First-principles data

crystal, space group, method, result
smithsonite (ZnCO3), "R-3c, rhombohedral", DFT-r2SCAN, "electrons per atom (filled shells, Zn 3d) 10; band centre from the valence band top (filled shells, Zn 3d) -4.35 eV; electrons per atom (filled shells, C 2p) 1.4; band centre from the valence band top (filled shells, C 2p) -6.63 eV; electrons per atom (filled shells, O 2p) 4.9; band centre from the valence band top (filled shells, O 2p) -3.87 eV"
LaAg2Sn2 intermetallic, "P21/m, monoclinic", DFT-r2SCAN, "electrons per atom (filled shells, Sn 5s) 1.5; band centre from the Fermi level (filled shells, Sn 5s) -7.49 eV; electrons per atom (filled shells, Sn 5p) 3.0; band centre from the Fermi level (filled shells, Sn 5p) -2.69 eV"
Sc3RuGa3Sn2 intermetallic, "P-62m, hexagonal", DFT-r2SCAN, "electrons per atom (filled shells, Ga 4p) 2.3; band centre from the Fermi level (filled shells, Ga 4p) -3.51 eV; electrons per atom (filled shells, Sn 5s) 1.3; band centre from the Fermi level (filled shells, Sn 5s) -7.99 eV; electrons per atom (filled shells, Sn 5p) 3.1; band centre from the Fermi level (filled shells, Sn 5p) -2.89 eV"
Ag2As2O7, "C2/m, monoclinic", DFT-r2SCAN, "electrons per atom (filled shells, Ag 4d) 9.4; band centre from the valence band top (filled shells, Ag 4d) -2.65 eV; electrons per atom (filled shells, As 4s) 0.5; band centre from the valence band top (filled shells, As 4s) -9.43 eV; electrons per atom (filled shells, As 4p) 1.2; band centre from the valence band top (filled shells, As 4p) -5.50 eV"
MgZrIr intermetallic, "Pnma, orthorhombic", DFT-r2SCAN, "electrons per atom (filled shells, Zr 4d) 3.3; band centre from the Fermi level (filled shells, Zr 4d) -2.50 eV; electrons per atom (filled shells, Ir 5d) 8.2; band centre from the Fermi level (filled shells, Ir 5d) -2.91 eV"
Fe7Al4Ge6, Im-3m, DFT-r2SCAN, "electrons per atom (filled shells, Ge 4p) 2.9; band centre from the Fermi level (filled shells, Ge 4p) -4.34 eV"
dysprosium cobalt boride DyCo3B2, "P6/mmm, hexagonal", DFT-r2SCAN, "electrons per atom (filled shells, Dy 5d) 2.3; band centre from the Fermi level (filled shells, Dy 5d) -2.90 eV; electrons per atom (filled shells, Co 3d) 7.8; band centre from the Fermi level (filled shells, Co 3d) -2.15 eV; electrons per atom (filled shells, B 2p) 2.6; band centre from the Fermi level (filled shells, B 2p) -3.92 eV"
wurtzite NH4F, -, r2SCAN+rVV10, "electrons per atom (filled shells, N 2p) 4.3; band centre from the valence band top (filled shells, N 2p) -4.81 eV; electrons per atom (filled shells, H 1s) 0.4; band centre from the valence band top (filled shells, H 1s) -5.10 eV; electrons per atom (filled shells, F 2p) 5.7; band centre from the valence band top (filled shells, F 2p) -0.41 eV"
Zr3CuAu2Al3 intermetallic, "P-62m, hexagonal", DFT-r2SCAN, "electrons per atom (filled shells, Zr 4d) 3.1; band centre from the Fermi level (filled shells, Zr 4d) -2.39 eV; electrons per atom (filled shells, Cu 3d) 9.6; band centre from the Fermi level (filled shells, Cu 3d) -4.27 eV; electrons per atom (filled shells, Au 5d) 9.4; band centre from the Fermi level (filled shells, Au 5d) -5.88 eV"
titanium molybdenum gallium carbide Ti2Mo4Ga3C3, "C2/c, monoclinic", DFT-r2SCAN, "electrons per atom (filled shells, Ga 4p) 2.2; band centre from the Fermi level (filled shells, Ga 4p) -3.37 eV; electrons per atom (filled shells, C 2p) 3.1; band centre from the Fermi level (filled shells, C 2p) -5.17 eV"
C25H27N3O4, "P1, triclinic", r2SCAN+rVV10, "electrons per atom (filled shells, N 2p) 3.1; band centre from the valence band top (filled shells, N 2p) -5.04 eV"
Ba2CrTaS6, R-3m, DFT-r2SCAN, "electrons per atom (filled shells, Ba 5p) 6.0; band centre from the valence band top (filled shells, Ba 5p) -12.77 eV; electrons per atom (filled shells, Cr 3d) 4.7; band centre from the valence band top (filled shells, Cr 3d) -2.50 eV; electrons per atom (filled shells, Ta 5d) 3.6; electrons per atom (filled shells, S 3p) 4.9"
nickel gold selenide NiAuSe2, "R-3m, rhombohedral", DFT-r2SCAN, "electrons per atom (filled shells, Ni 3d) 8.6; band centre from the Fermi level (filled shells, Ni 3d) -2.63 eV; electrons per atom (filled shells, Au 5d) 9.6; band centre from the Fermi level (filled shells, Au 5d) -3.35 eV; electrons per atom (filled shells, Se 4p) 4.5; band centre from the Fermi level (filled shells, Se 4p) -3.72 eV"
C15H9BrClF4IO3, "P-1, triclinic", r2SCAN+rVV10, "electrons per atom (filled shells, C 2p) 2.6; band centre from the valence band top (filled shells, C 2p) -5.04 eV; electrons per atom (filled shells, H 1s) 0.7; band centre from the valence band top (filled shells, H 1s) -5.81 eV; electrons per atom (filled shells, O 2p) 4.5; band centre from the valence band top (filled shells, O 2p) -4.49 eV"
TiCrCo intermetallic, "Amm2, orthorhombic", DFT-r2SCAN, "electrons per atom (filled shells, Ti 3d) 2.8; band centre from the Fermi level (filled shells, Ti 3d) -1.84 eV; electrons per atom (filled shells, Cr 3d) 5.3; band centre from the Fermi level (filled shells, Cr 3d) -2.00 eV; electrons per atom (filled shells, Co 3d) 7.8; band centre from the Fermi level (filled shells, Co 3d) -2.46 eV"
strontium iridium germanide Sr2Ir3Ge5, "Ibam, orthorhombic", DFT-r2SCAN, "electrons per atom (filled shells, Ir 5d) 8.2; band centre from the Fermi level (filled shells, Ir 5d) -2.97 eV; electrons per atom (filled shells, Ge 4s) 1.5; band centre from the Fermi level (filled shells, Ge 4s) -8.99 eV; electrons per atom (filled shells, Ge 4p) 2.9; band centre from the Fermi level (filled shells, Ge 4p) -3.64 eV"
BaPtBi intermetallic, "C2/m, monoclinic", r2SCAN+rVV10, "electrons per atom (filled shells, Ba 5p) 6.0; band centre from the Fermi level (filled shells, Ba 5p) -13.96 eV; electrons per atom (filled shells, Pt 5d) 9.2; band centre from the Fermi level (filled shells, Pt 5d) -3.04 eV; electrons per atom (filled shells, Bi 6s) 1.8; band centre from the Fermi level (filled shells, Bi 6s) -11.03 eV"
LaScNi10 intermetallic, "Pmmm, orthorhombic", DFT-r2SCAN, "electrons per atom (filled shells, La 5d) 2.6; band centre from the Fermi level (filled shells, La 5d) -2.91 eV; electrons per atom (filled shells, La 4f) 0.3; band centre from the Fermi level (filled shells, La 4f) -1.86 eV; electrons per atom (filled shells, Sc 3d) 1.8; band centre from the Fermi level (filled shells, Sc 3d) -2.51 eV"
SmPdHg intermetallic, "P-62m, hexagonal", DFT-r2SCAN, "electrons per atom (filled shells, Sm 5d) 2.3; band centre from the Fermi level (filled shells, Sm 5d) -2.35 eV; electrons per atom (filled shells, Pd 4d) 9.4; band centre from the Fermi level (filled shells, Pd 4d) -3.15 eV; electrons per atom (filled shells, Hg 5d) 9.9; band centre from the Fermi level (filled shells, Hg 5d) -7.75 eV"
Ba2Ir3PdSn4 intermetallic, "P-4m2, tetragonal", DFT-r2SCAN, "electrons per atom (filled shells, Ba 5p) 6.0; band centre from the Fermi level (filled shells, Ba 5p) -13.28 eV; electrons per atom (filled shells, Ir 5d) 8.3; band centre from the Fermi level (filled shells, Ir 5d) -2.28 eV; electrons per atom (filled shells, Pd 4d) 9.4; band centre from the Fermi level (filled shells, Pd 4d) -3.24 eV"
Li2CaNiF6, R3, r2SCAN+U, "electrons per atom (filled shells, Ni 3d) 8.1; band centre from the valence band top (filled shells, Ni 3d) -1.35 eV; electrons per atom (filled shells, F 2p) 5.8; band centre from the valence band top (filled shells, F 2p) -2.52 eV"
sodium lanthanum cerium sulfide Na3La2CeS6, "C2/m, monoclinic", r2SCAN+rVV10, "electrons per atom (filled shells, S 3p) 4.8; band centre from the valence band top (filled shells, S 3p) -3.09 eV"
Nb3SeBr6Cl, "P3m1, trigonal", r2SCAN+rVV10, "electrons per atom (filled shells, Nb 4d) 4.0; band centre from the valence band top (filled shells, Nb 4d) -2.48 eV; electrons per atom (filled shells, Se 4p) 4.2; band centre from the valence band top (filled shells, Se 4p) -2.77 eV; electrons per atom (filled shells, Br 4p) 5.2; band centre from the valence band top (filled shells, Br 4p) -3.57 eV"
Y3Ir2PdAl3, P-62m, DFT-r2SCAN, "electrons per atom (filled shells, Al 3p) 2.2; band centre from the Fermi level (filled shells, Al 3p) -2.92 eV"
cubic perovskite LiBaF3, -, DFT-r2SCAN, "electrons per atom (filled shells, Ba 5p) 5.9; band centre from the valence band top (filled shells, Ba 5p) -8.58 eV; electrons per atom (filled shells, F 2p) 5.8; band centre from the valence band top (filled shells, F 2p) -1.02 eV"
Na3In3HfS8, R-3m, DFT-r2SCAN, "electrons per atom (filled shells, In 5s) 0.9; band centre from the valence band top (filled shells, In 5s) -5.69 eV; electrons per atom (filled shells, In 5p) 1.5; electrons per atom (filled shells, Hf 5d) 2.4; electrons per atom (filled shells, S 3p) 4.8; band centre from the valence band top (filled shells, S 3p) -1.71 eV"
silver chromium fluoride Ag3CrF7, "Cmmm, orthorhombic", r2SCAN+U, "electrons per atom (filled shells, Ag 4d) 9.7; band centre from the Fermi level (filled shells, Ag 4d) -1.64 eV; electrons per atom (filled shells, Cr 3d) 3.8; band centre from the Fermi level (filled shells, Cr 3d) -2.97 eV; electrons per atom (filled shells, F 2p) 5.7; band centre from the Fermi level (filled shells, F 2p) -4.51 eV"
Y2CoAuAl4 intermetallic, "Amm2, orthorhombic", DFT-r2SCAN, "electrons per atom (filled shells, Y 4d) 2.1; band centre from the Fermi level (filled shells, Y 4d) -2.20 eV; electrons per atom (filled shells, Co 3d) 8.0; band centre from the Fermi level (filled shells, Co 3d) -1.38 eV; electrons per atom (filled shells, Au 5d) 9.5; band centre from the Fermi level (filled shells, Au 5d) -6.09 eV"
YNiAs, P-6m2, DFT-r2SCAN, "electrons per atom (filled shells, Y 4d) 2.1; band centre from the Fermi level (filled shells, Y 4d) -2.68 eV; electrons per atom (filled shells, Ni 3d) 8.9; band centre from the Fermi level (filled shells, Ni 3d) -1.79 eV; electrons per atom (filled shells, As 4s) 1.5; band centre from the Fermi level (filled shells, As 4s) -11.67 eV"
MgPd4Zn2Sn intermetallic, "P4/mmm, tetragonal", DFT-r2SCAN, "electrons per atom (filled shells, Sn 5p) 3.1; band centre from the Fermi level (filled shells, Sn 5p) -4.10 eV"
Fe2(SO4)3, R-3, r2SCAN+U, "electrons per atom (filled shells, Fe 3d) 5.6; band centre from the valence band top (filled shells, Fe 3d) -5.88 eV; electrons per atom (filled shells, S 3p) 1.2; band centre from the valence band top (filled shells, S 3p) -6.22 eV; electrons per atom (filled shells, O 2p) 4.9; band centre from the valence band top (filled shells, O 2p) -2.98 eV"
C8H11Cl2O2PPd, "P-1, triclinic", r2SCAN+rVV10, "electrons per atom (filled shells, P 3p) 1.8; band centre from the valence band top (filled shells, P 3p) -5.24 eV; electrons per atom (filled shells, O 2p) 4.3; band centre from the valence band top (filled shells, O 2p) -4.29 eV; electrons per atom (filled shells, Cl 3p) 5.5; band centre from the valence band top (filled shells, Cl 3p) -1.98 eV"